IrInS (Pmn21) by AM05 → harmonic average of the effective mass of holes over crystal directions 0.573 mₑ